Compound	Symmetry	Case	Method	Electronic heat capacity coefficient γ [mJ/(mol K²)]	lab value
tetragonal CaRuC	P4/nmm, No. 129	at 3 GPa	PBEsol+DMFT	3.987	-
La4Pd3O8	I4/mmm	-	PBEsol+DMFT	11.61	-
monoclinic Ba2Mn2Rh2As3P	C2, No. 5	at 1.5 GPa	PBEsol+DMFT	25.72	-
tetragonal HfTiNi2Ge4	P4mm, No. 99	at 10 GPa	PBEsol+DMFT	12.400	-
tetragonal Nb2SiGeSe2	P-4m2, No. 115	-	PBEsol+DMFT	6.834	-
tetragonal Sc4HfTiIn6	I4/mmm, No. 139	-	PBEsol+DMFT	34.51	-
bcc V	-	-	PBEsol+DMFT	5.606	Sommerfeld coefficient 9.92 mJ/(mol K²)
RuNi5	Amm2	-	PBEsol+DMFT	66.36	-
rhombohedral Ca2Ni6SnC	R-3m, No. 166	-1.2% (0001) biaxial strain	PBEsol+DMFT	15.14	-
orthorhombic Co3Ga2Ge	Cmmm, No. 65	+2.4% [100]/[001] shear strain	PBEsol+DMFT	33.132	-
Y3CoTe	P21/m	-	PBEsol+DMFT	7.785	-
orthorhombic Rh2InSn3	Fmm2, No. 42	-	PBEsol+DMFT	6.546	-
orthorhombic Ta3W2Mo2	Fmmm, No. 69	-	PBEsol+DMFT	9.786	-
monoclinic HfZr2CrC4	C2/m, No. 12	-	PBEsol+DMFT	42.896	-
tetragonal La3FeSn	P4mm, No. 99	-	PBEsol+DMFT	8.400	-
TaCuCo4	F-43m	-	PBEsol+DMFT	42.792	-
tetragonal Fe2Co2Al3Si	P4/mmm, No. 123	under uniaxial strain of +2% in the [001] direction	PBEsol+DMFT	30.336	-
tetragonal Ir10NiAg	I4/mmm, No. 139	-	PBEsol+DMFT	30.23	-
zinc-blende CoN	-	-4.5% [110] uniaxial strain, lateral dimensions fixed	PBEsol+DMFT	4.640	-
rhombohedral Ta2Ti2C3	R3m, No. 160	-	PBEsol+DMFT	7.658	-
Ta5Fe4Cu	P4/mmm	on the lattice of Hf5Fe4Cu	PBEsol+DMFT	91.87	-
NbAl6	C2/m	-	PBEsol+DMFT	8.015	-
monoclinic Ni10HgAu	C2/m, No. 12	-	PBEsol+DMFT	234.1	-
CrW5B8	C2	-	PBEsol+DMFT	18.68	-